DFT results

C11H21NO4 (space group P21) by r2SCAN+rVV10 -> electron band mass 1.70 m_0
Ta3Nb4Au2 (space group C2/m) by r2SCAN meta-GGA -> elastic constant C44 76.1 GPa, elastic constant C55 73.3 GPa, elastic constant C66 68.2 GPa, elastic constant C15 -9.5 GPa, elastic constant C25 5.4 GPa, elastic constant C35 10.8 GPa
LiV3I8 (space group R-3m) by r2SCAN+U+rVV10 -> magnetisation μ0M 0.24 T, spin polarization at the Fermi level 100 %
C6H6CdINO3 (space group P-1, no. 2), holes by r2SCAN + spin-orbit coupling (remark: The holes are so heavy that they may hop rather than move in bands, which the calculation assumes) -> S (900 K, doping 1e+18 cm⁻³) 770 μV/K, S (900 K, doping 1e+19 cm⁻³) 572 μV/K, S (900 K, doping 1e+20 cm⁻³) 373 μV/K, S (900 K, doping 1e+21 cm⁻³) 171 μV/K
CdGa2SiN4 (space group Pmn21, no. 31) by r2SCAN+rVV10 -> rigidity modulus 103 GPa, Young's modulus E 263 GPa
ZnIn2SnP4 (space group I-42m, no. 121), (110) surface plane, terminated by ZnSnP2 over P, from the bulk band edges by r2SCAN meta-GGA -> surface ionization potential (IP) 5.5 eV
ScRuGe (space group P-62m, no. 189) by r2SCAN meta-GGA -> mean Sc Bader volume 10.3 Å³, mean Ru Bader volume 19.9 Å³, mean Ge Bader volume 18.1 Å³
NpPd3 (space group Pm-3m, no. 221), (100) surface plane, terminated by 2 Pd over NpPd by r2SCAN meta-GGA -> WF 4.6 eV
NaFe(AsO4)F (space group C2/c) by r2SCAN+U -> formation enthalpy -2.0 eV atom⁻¹
TlSb2 (space group P6/mmm), on the lattice of TlBi2 by GGA-PBEsol -> density of states within about 0.2 eV of the Fermi energy 0.520 states/eV per atom
LuFe2P2 (space group I4/mmm) by r2SCAN meta-GGA -> bulk modulus 181 GPa
AlCrF6 (space group R-3, no. 148), calculated at 600 K by r2SCAN+U -> phonon frequency below which 50% of the heat is carried for a grain size of 100 nm 116 1/cm, phonon frequency below which 90% of the heat is carried for a grain size of 100 nm 446 1/cm